Simulation summary

LiH₂As₃O₉ [P2₁/c] was studied in r²SCAN, where its effective mass of electrons equals 0.60 m_0.
K₂SmPuTe₄ [P2/m] was studied in r2SCAN+rVV10, where its effective mass of electrons equals 11.00 m_0.
Ba3InRuIrO9 [P63mc] was studied in r²SCAN, where its effective mass of electrons equals 27.00 m_0.
Ra₃Sc₂S₆ [I4/mmm] was studied in r2SCAN+rVV10, where its effective mass of electrons equals 1.00 m_0.
CaMnF₄ [P4/nbm] was studied in r2SCAN+U, where its effective mass of electrons equals 0.56 m_0.
Within HSE, Al₂B₃P₄Sb [R3m] is found to have an effective mass of electrons of 0.37 m_0.
Y₃BiO₇ [Cmcm] was studied in r²SCAN, where its effective mass of electrons equals 0.73 m_0.
Within r2SCAN+U, CrPu(BO₃)₂ [R3̄] is found to have an effective mass of electrons of 15.00 m_0.